DFT (r2SCAN) gives tetragonal KPt2Zn2 (I4/mmm) a volume of the unit cell of 197.9 Å³ and a number of formula units Z of 2. DFT (r2SCAN) gives KCuH2 (I-42d) a volume of the conventional unit cell (Z = 4) of 213.3 Å³ and a volume per atom of 13.33 Å³. DFT (PBEsol) predicts that hexagonal Nb4VSe8 (P63/mmc) has a unit cell volume (26 atoms) of 512.5 Å³. r2SCAN+rVV10 predicts that monoclinic MgMn2Rh2P4 (P21/m) has a unit cell volume (18 atoms) of 267.1 Å³. DFT (r2SCAN) predicts that tetragonal Ti2Nb2Ni2C (I-4m2) has a unit cell volume of 762.7 Å³ and a number of atoms in the cell of 56. MACE-MPA-0+D3(BJ) (machine-learned potential) predicts that Al4NP3 (R3m) has a volume of the conventional unit cell (hexagonal axes, 24 atoms) of 423.1 Å³. optPBE-vdW predicts that monoclinic Y4GePTe2 (P2/m) has a conventional cell volume of 216.2 Å³ and a number of atoms in the cell of 8. r2SCAN+rVV10 predicts that orthorhombic BaSr2Pd3 (Cmcm) has a cell volume (Z = 4) of 664.1 Å³.